DFT results

U2CoGe2 [C2/m, no. 12]
functional: r2SCAN
magnetic moment per atom: 0.00 μB/atom